DFT results

## Mg₂Na₃S₆Sb (C2/m)
G₀W₀@r2SCAN (with r2SCAN's spin-orbit coupling added) results
calculated least direct gap by G0W0 with spin-orbit coupling: 2.62 eV
calculated excess of the least direct gap over the band gap by G0W0 with spin-orbit coupling: 0.04 eV

## Ca₂GeSnTe₄ (Pm)
G₀W₀@r2SCAN (with r2SCAN's spin-orbit coupling added) results
calculated least direct gap by G0W0 with spin-orbit coupling: 0.97 eV
calculated excess of the least direct gap over the band gap by G0W0 with spin-orbit coupling: 0.00 eV

## CdHgMg₂Se₄ (I-4)
G₀W₀@r2SCAN (with r2SCAN's spin-orbit coupling added) results
calculated least direct gap by G0W0 with spin-orbit coupling: 2.39 eV
calculated excess of the least direct gap over the band gap by G0W0 with spin-orbit coupling: 0.00 eV